DFT results

crystal  symmetry  case  theory  remark  result
rhombohedral KPb<sub>2</sub>InBr<sub>6</sub>  R3  -  r2SCAN+rVV10  -  VBM-referenced center of mass of the occupied In 5s partial DOS -2.10 eV; In 5p PDOS per atom integrated over occupied states 0.8; Br 4p PDOS per atom integrated over occupied states 5.5; VBM-referenced center of mass of the occupied Br 4p partial DOS -2.07 eV
triclinic Sr<sub>3</sub>LaMn<sub>2</sub>W<sub>2</sub>O<sub>12</sub>  P1  -  r2SCAN+U  -  magnitude of the Mn spin magnetic moment with spin-orbit coupling 4.15 μB
HfGe<sub>2</sub>(001)/Y<sub>2</sub>BiO<sub>2</sub>(101)  -  -  r2SCAN+rVV10  -  ideal work of separation 1.36 J m⁻²; shortest distance across the interface 2.02 Å; Φ(film) − Φ(substrate) 2.22 eV
trigonal Al<sub>15</sub>BN<sub>16</sub>  P3m1  -  r2SCAN  -  cell volume per atom 10.1 Å³ per atom
tetragonal ZrNbAg  P4/nmm  -  r2SCAN  -  unscreened free-carrier plasma energy ħω_p 4.78 eV; lowest bare plasma energy over all polarisations 3.90 eV; position of the lowest plasmon resonance 11.02 eV; total solar absorptance of an opaque surface 40 %; visible light transmittance of a 10 nm film 17 %; spectral width of the indefinite-permittivity range 0.00 eV
SrGeP2O8  C2/m  -1% uniaxial strain along [010]  r2SCAN  -  minimum optical phonon frequency ω<sub>min</sub> at the Γ point (imaginary modes negative) 60.96 cm⁻¹; average electronic part of the relative permittivity 2.797; direction-averaged n(0) 1.672
orthorhombic Ge<sub>2</sub>TiSiO<sub>8</sub>  Pmmm  -  r2SCAN  -  bulk elastic modulus 259 GPa
monoclinic ScAlTa<sub>2</sub>O<sub>8</sub>  P2/m  -  HSE06  -  calculated widest gap in the density of states around E<sub>F</sub> 3.941 eV; calculated energy gap between occupied and unoccupied states 3.941 eV
tetragonal RuIn<sub>3</sub>  P4<sub>2</sub>/mnm  biaxially strained by -1.2% in the (110) plane  PET-OMat-S (machine-learned potential)  -  cell volume per atom 22.7 Å³ per atom
columbite-type MgV2O6  Pbcn  (110) surface, ending in O over O and V  r2SCAN  -  surface energy γ 0.83 J m⁻²
orthorhombic Sr<sub>3</sub>Au<sub>9</sub>Ge<sub>2</sub>  Pnnm  -  r2SCAN  -  Au 5d PDOS per atom integrated over occupied states 9.8; DOS-weighted average of E − E<sub>F</sub> over occupied Au 5d states -4.59 eV; Ge 4s PDOS per atom integrated over occupied states 1.7; DOS-weighted average of E − E<sub>F</sub> over occupied Ge 4s states -8.86 eV; Ge 4p PDOS per atom integrated over occupied states 3.4; DOS-weighted average of E − E<sub>F</sub> over occupied Ge 4p states -3.36 eV
monoclinic InAl<sub>2</sub>GaAs<sub>2</sub>Sb<sub>2</sub>  Pm  biaxially strained by +1.5% in the (010) plane  HSE06  -  calculated band gap 0.61 eV
tetragonal Cu<sub>2</sub>InAlS<sub>4</sub>  I-42m  (001) surface, top layer half a layer of Cu, then 2 S, from the bulk band edges  HSE06  -  surface ionisation energy 5.54 eV
tetragonal In<sub>4</sub>GeS<sub>3</sub>  I4/mmm  (100) surface, 5.6-Å-thick slab  HSE06  doubtful  DOS within ~0.2 eV of E<sub>F</sub> 0.212 states/eV per atom
cubic Li<sub>2</sub>PdSb  F-43m  -  r2SCAN  -  calculated fundamental gap including spin–orbit effects 0.00 eV
cubic Sc<sub>12</sub>Cu<sub>6</sub>Ga  Im-3  -  r2SCAN  -  ε<sub>2</sub>^inter(3 eV) 6.4; ε<sub>2</sub>^inter(5 eV) 8.7
SrPd(PO4)2  C2/c  -  r2SCAN shifted to the HSE06 gap  -  optical absorption edge at 1 μm⁻¹ (direct transitions only) 3.08 eV; calculated energy difference ΔE (absorption onset minus band gap) 0.49 eV; optical absorption edge at 10 μm⁻¹ (direct transitions only) 3.63 eV; absorption coefficient at 589 nm from direct transitions 0.00 per μm; ideal solar cell efficiency for a 0.5 μm thick absorber with direct absorption only 3.1 %
orthorhombic Cd<sub>2</sub>GeAs<sub>4</sub>  Pnma  Li on the As site (4-fold site), on 1 of 16 sublattice sites  r2SCAN  -  avg. dopant–NN distance (4 neighbors) 2.876 Å; relative change in volume per atom -1.295 %
YAgO2  P21/c  -  HSE06  -  calculated min. direct gap 1.85 eV
tetragonal MoCoGa  I4mm  -  r2SCAN  -  L* value 81; CIELAB a* 0.00; CIELAB b* 2; chroma C* 2
WO<sub>3</sub>(001)/Ca<sub>2</sub>Ta<sub>2</sub>O<sub>7</sub>(100)  -  -  r2SCAN+rVV10  -  shortest distance across the interface 2.01 Å; potential step due to the interface dipole 0.799 eV
NdZnAsO  P4/nmm  -  r2SCAN  -  ΔE<sub>f</sub> -2.01 eV atom⁻¹
tetragonal GaN (gallium nitride)  P4<sub>2</sub>/mnm  neutral missing Ga atom, 32-atom simulation cell  PBEsol  -  net spin magnetic moment per cell 3 μB; largest on-site spin moment 0.495 μB
α-aluminum oxyhydroxide  -  conduction electrons  r2SCAN + spin-orbit coupling  -  maximum power factor per unit relaxation time (PF/τ) at 600 K 7.4 ×10¹⁰ W/(m K² s); maximum power factor per unit relaxation time (PF/τ) at 900 K 13 ×10¹⁰ W/(m K² s)